Calculations on LaMgFeSnO6 [Pc, #7] with r2SCAN+U yield a mean net atomic charge of La from Bader analysis of 2.14 e, a mean net atomic charge of Mg from Bader analysis of 1.77 e, a mean net atomic charge of Fe from Bader analysis of 1.93 e, a mean net atomic charge of Sn from Bader analysis of 2.51 e and a mean net atomic charge of O from Bader analysis of -1.39 e.
Calculations on Ga2Al2Sn [P4/mbm] with r2SCAN meta-GGA yield a mean net atomic charge of Ga from Bader analysis of -0.56 e, a mean net atomic charge of Al from Bader analysis of 0.58 e and a mean net atomic charge of Sn from Bader analysis of -0.04 e.
Calculations on In2PaBr4Cl2 [C2/m, #12] with r2SCAN+rVV10 yield a mean net atomic charge of In from Bader analysis of 0.78 e, a mean net atomic charge of Pa from Bader analysis of 2.36 e, a mean net atomic charge of Br from Bader analysis of -0.64 e and a mean net atomic charge of Cl from Bader analysis of -0.69 e.
Calculations on LaCo2GeP [I4mm] with r2SCAN meta-GGA yield a mean net atomic charge of La from Bader analysis of 1.53 e, a mean net atomic charge of Co from Bader analysis of -0.09 e, a mean net atomic charge of Ge from Bader analysis of -0.46 e and a mean net atomic charge of P from Bader analysis of -0.89 e.
Calculations on Fe4NiPd3 [C2/m, #12] with r2SCAN meta-GGA yield a mean net atomic charge of Fe from Bader analysis of 0.36 e, a mean net atomic charge of Ni from Bader analysis of -0.01 e and a mean net atomic charge of Pd from Bader analysis of -0.47 e.
With r2SCAN+rVV10, we obtain for NH4In(HPO3)2 [P63mc, #186] a mean net atomic charge of N from Bader analysis of -1.15 e, a mean net atomic charge of H from Bader analysis of 0.14 e, a mean net atomic charge of In from Bader analysis of 2.14 e, a mean net atomic charge of P from Bader analysis of 3.68 e and a mean net atomic charge of O from Bader analysis of -1.53 e.
Calculations on YFeSbO6 [P312, #149] with r2SCAN+U yield a mean net atomic charge of Y from Bader analysis of 2.35 e, a mean net atomic charge of Fe from Bader analysis of 1.99 e, a mean net atomic charge of Sb from Bader analysis of 3.07 e and a mean net atomic charge of O from Bader analysis of -1.24 e.
Calculations on CaPd6Au6 [Immm, #71] with r2SCAN meta-GGA yield a mean net atomic charge of Ca from Bader analysis of 1.52 e, a mean net atomic charge of Pd from Bader analysis of -0.05 e and a mean net atomic charge of Au from Bader analysis of -0.21 e.
Calculations on PrFeGe3 [I4mm, #107] with r2SCAN meta-GGA yield a mean net atomic charge of Pr from Bader analysis of 1.55 e, a mean net atomic charge of Fe from Bader analysis of -0.19 e and a mean net atomic charge of Ge from Bader analysis of -0.45 e.
With r2SCAN meta-GGA, we obtain for VNiCuZn [P4mm, #99] a mean net atomic charge of V from Bader analysis of 0.81 e, a mean net atomic charge of Ni from Bader analysis of -0.55 e, a mean net atomic charge of Cu from Bader analysis of -0.42 e and a mean net atomic charge of Zn from Bader analysis of 0.16 e.
Calculations on WMo2 [Cmcm, #63] with r2SCAN meta-GGA yield a mean net atomic charge of W from Bader analysis of -0.10 e and a mean net atomic charge of Mo from Bader analysis of 0.05 e.
With r2SCAN meta-GGA, we obtain for Sr2Pd2Al3 [C2/m, #12] a mean net atomic charge of Sr from Bader analysis of 1.30 e, a mean net atomic charge of Pd from Bader analysis of -2.51 e and a mean net atomic charge of Al from Bader analysis of 0.81 e.
With r2SCAN meta-GGA, we obtain for Y3Mg3Au2Ga [P-62m, #189] a mean net atomic charge of Y from Bader analysis of 1.63 e, a mean net atomic charge of Mg from Bader analysis of 1.36 e, a mean net atomic charge of Au from Bader analysis of -2.91 e and a mean net atomic charge of Ga from Bader analysis of -3.16 e.
Calculations on RbGeI3 (rubidium germanium iodide) [Pna21, #33] with r2SCAN+rVV10 yield a mean net atomic charge of Rb from Bader analysis of 0.84 e, a mean net atomic charge of Ge from Bader analysis of 0.72 e and a mean net atomic charge of I from Bader analysis of -0.52 e.
With r2SCAN+U, we obtain for Ra3U4O12 [C2/m, #12] a mean net atomic charge of Ra from Bader analysis of 1.63 e, a mean net atomic charge of U from Bader analysis of 2.69 e and a mean net atomic charge of O from Bader analysis of -1.30 e.
Calculations on YScSb2 [P4/mmm, #123] with r2SCAN+rVV10 yield a mean net atomic charge of Y from Bader analysis of 1.70 e, a mean net atomic charge of Sc from Bader analysis of 1.61 e and a mean net atomic charge of Sb from Bader analysis of -1.66 e.
Calculations on NaGe6As6 [C2/m, #12] with r2SCAN meta-GGA yield a mean net atomic charge of Na from Bader analysis of 0.85 e, a mean net atomic charge of Ge from Bader analysis of 0.31 e and a mean net atomic charge of As from Bader analysis of -0.46 e.
With r2SCAN meta-GGA, we obtain for Zr3NbZn2 [P4/mmm, #123] a mean net atomic charge of Zr from Bader analysis of 0.95 e, a mean net atomic charge of Nb from Bader analysis of -0.74 e and a mean net atomic charge of Zn from Bader analysis of -1.06 e.
With r2SCAN meta-GGA, we obtain for Ba5Ga6 [Cmmm] a mean net atomic charge of Ba from Bader analysis of 1.13 e and a mean net atomic charge of Ga from Bader analysis of -0.94 e.
With r2SCAN meta-GGA, we obtain for Ca2PtAu [P21/m, #11] a mean net atomic charge of Ca from Bader analysis of 1.40 e, a mean net atomic charge of Pt from Bader analysis of -1.59 e and a mean net atomic charge of Au from Bader analysis of -1.21 e.
Calculations on CuZnSe2 [Pmn21, #31] with r2SCAN meta-GGA yield a mean net atomic charge of Cu from Bader analysis of 0.51 e, a mean net atomic charge of Zn from Bader analysis of 0.81 e and a mean net atomic charge of Se from Bader analysis of -0.66 e.
Calculations on CaY4Au5 [P4/mmm, #123] with r2SCAN meta-GGA yield a mean net atomic charge of Ca from Bader analysis of 1.39 e, a mean net atomic charge of Y from Bader analysis of 1.74 e and a mean net atomic charge of Au from Bader analysis of -1.67 e.
Calculations on Ru2GaAl [P4/mmm] with r2SCAN meta-GGA yield a mean net atomic charge of Ru from Bader analysis of -1.28 e, a mean net atomic charge of Ga from Bader analysis of 0.49 e and a mean net atomic charge of Al from Bader analysis of 2.07 e.
With r2SCAN+U+rVV10, we obtain for Cs3RbMn2Cl9 [P-3m1, #164] a mean net atomic charge of Cs from Bader analysis of 0.88 e, a mean net atomic charge of Rb from Bader analysis of 0.85 e, a mean net atomic charge of Mn from Bader analysis of 1.54 e and a mean net atomic charge of Cl from Bader analysis of -0.73 e.
With r2SCAN+rVV10, we obtain for Ba2CuAgP2 [P-6m2] a mean net atomic charge of Ba from Bader analysis of 1.32 e, a mean net atomic charge of Cu from Bader analysis of 0.00 e, a mean net atomic charge of Ag from Bader analysis of -0.17 e and a mean net atomic charge of P from Bader analysis of -1.23 e.
Calculations on Sc2MoRu3 [Cmmm] with r2SCAN meta-GGA yield a mean net atomic charge of Sc from Bader analysis of 1.52 e, a mean net atomic charge of Mo from Bader analysis of 0.62 e and a mean net atomic charge of Ru from Bader analysis of -1.22 e.
With r2SCAN meta-GGA, we obtain for Sc2Cr4Ge5 [Ibam, #72] a mean net atomic charge of Sc from Bader analysis of 1.49 e, a mean net atomic charge of Cr from Bader analysis of 0.60 e and a mean net atomic charge of Ge from Bader analysis of -1.08 e.
Calculations on Sc3NiIr2 [Cmmm, #65] with r2SCAN meta-GGA yield a mean net atomic charge of Sc from Bader analysis of 1.59 e, a mean net atomic charge of Ni from Bader analysis of -1.11 e and a mean net atomic charge of Ir from Bader analysis of -1.83 e.
Calculations on MnPt3Al [C2/c, #15] with r2SCAN meta-GGA yield a mean net atomic charge of Mn from Bader analysis of 1.03 e, a mean net atomic charge of Pt from Bader analysis of -1.05 e and a mean net atomic charge of Al from Bader analysis of 2.13 e.
Calculations on ScHf3Ti2 [P-62m] with r2SCAN meta-GGA yield a mean net atomic charge of Sc from Bader analysis of 1.21 e, a mean net atomic charge of Hf from Bader analysis of -0.48 e and a mean net atomic charge of Ti from Bader analysis of 0.11 e.
With r2SCAN meta-GGA, we obtain for ErMoO4F [P21/c] a mean net atomic charge of Er from Bader analysis of 2.33 e, a mean net atomic charge of Mo from Bader analysis of 2.78 e, a mean net atomic charge of O from Bader analysis of -1.08 e and a mean net atomic charge of F from Bader analysis of -0.80 e.
With r2SCAN meta-GGA, we obtain for Sc3Ir4Si4 [Immm, #71] a mean net atomic charge of Sc from Bader analysis of 1.62 e, a mean net atomic charge of Ir from Bader analysis of -1.62 e and a mean net atomic charge of Si from Bader analysis of 0.40 e.